{"formula": "Fe2CoNi", "sg": "P4/mmm", "xc": "r2SCAN+rVV10", "net moment [μB/formula unit]": 7.87}
{"formula": "lanthanum metaphosphate (LaP3O9)", "sg": "C222_1", "xc": "r2SCAN+rVV10", "net moment [μB/formula unit]": 0.00}
{"formula": "Y3CoNi2Al3", "sg": "P-62m", "xc": "PBEsol", "net moment [μB/formula unit]": 0.00}
{"formula": "LaCuZn", "sg": "P-62m", "xc": "r2SCAN", "net moment [μB/formula unit]": 0.00}